Calculated properties

Task: estimate the MACE-MPA-0 (machine-learned potential) result for Au2SrO4 in #88.
Answer: cell volume (Z = 4) 410.3 Å³

Q: What does PET-MAD-S 1.6 (machine-learned potential) give for In2Au2Ag2Ba3 in #8?
A: The cell volume (18 atoms) is 535.2 Å³.

Task: estimate the r2SCAN result for Ga2Tl2Sb2O7 in #164.
Answer: cell volume 244.1 Å³, number of atoms in the cell 13 and volume per atom 18.78 Å³

Q: What does rev-vdW-DF2 give for ice XI (H2O)?
A: The cell volume is 240.2 Å³ and the number of formula units Z is 8.